DFT results

Task: estimate the r2SCAN+rVV10 result for Hg2O (space group P3112).
Answer: mass per unit volume 11.99 g cm⁻³ and cohesive energy per atom 1.72 eV per atom